orthorhombic iron titanium nitride FeTi₆N₄ (Cmcm, orthorhombic)
functional: r2SCAN
elastic constant (C11): 471 GPa
elastic constant (C12): 160 GPa
elastic constant (C13): 114 GPa
elastic constant (C22): 434 GPa
elastic constant (C23): 147 GPa
elastic constant (C33): 444 GPa

orthorhombic CsNbB₂O₆ (Pmn2₁, orthorhombic), H interstitial defect (Hᵢ)
functional: r²SCAN with HSE06 band edges
transition level above valence band (+1/0): 3.66 eV
transition level below conduction band (+1/0): 1.16 eV

orthorhombic intermetallic YPt₄Al (Cmmm, orthorhombic)
functional: r2SCAN
elastic constant (C11): 280 GPa
elastic constant (C12): 123 GPa
elastic constant (C13): 138 GPa
elastic constant (C22): 292 GPa
elastic constant (C23): 121 GPa
elastic constant (C33): 346 GPa

orthorhombic yttrium cobalt iridium silicide Y₂CoIrSi₄ (Amm2, orthorhombic)
functional: r2SCAN
elastic constant (C11): 214 GPa
elastic constant (C12): 79.8 GPa
elastic constant (C13): 125 GPa
elastic constant (C22): 191 GPa
elastic constant (C23): 94.9 GPa
elastic constant (C33): 237 GPa

monoclinic NiGeS₃ (C2/m, monoclinic)
functional: r²SCAN+rVV10
energy above hull: 32 meV/atom
cohesive energy: 4.05 eV/atom
density: 3.74 g/cm³

trigonal barium zinc oxide (P3₁21, trigonal), under biaxial strain of -0.8% in the (101̄0) plane
functional: mBJ
mean electron effective mass: 0.46 electron masses

tetragonal Ti₅SiSb₂ (I4/mcm, tetragonal)
functional: r2SCAN
reflectance (450 nm): 46 %
reflectance (550 nm): 43 %
reflectance (633 nm): 46 %
reflectance (650 nm): 47 %

orthorhombic intermetallic Ca₃Rh₂Zn₃ (Pnma, orthorhombic)
functional: r2SCAN
plasma frequency: 2.72 eV
rms Fermi velocity: 3.55 ×10⁵ m/s
resistivity times mean free path: 25.6 ×10⁻¹⁶ Ω m²
lowest plasma frequency: 2.27 eV
highest plasma frequency: 2.99 eV
resistivity times mean free path along best axis: 22.5 ×10⁻¹⁶ Ω m²

cubic strontium manganese tin oxide Sr₂MnSnO₆ (Fm3̄m, cubic)
functional: r²SCANh
volume: 12.0 Å³ per atom

monoclinic Mn₂VSbO₆ (P2₁/c, monoclinic)
functional: r²SCAN+U
isochoric specific heat at 298 K: 0.510 J/(g K)

PdO2 (Cmce)
functional: r²SCAN+rVV10
remark: elastically unstable
elastic constant (C11): 335 GPa
elastic constant (C12): 91.7 GPa
elastic constant (C13): 43.6 GPa
elastic constant (C22): 311 GPa
elastic constant (C23): 20.3 GPa
elastic constant (C33): 51.0 GPa

monoclinic Cu₄O₃(O₂) (C2/c, monoclinic)
functional: r²SCAN+U
largest atomic moment: 0.64 μB
magnetisation: 0.00 T
lead of parallel spins over the best other order: -45 meV per magnetic atom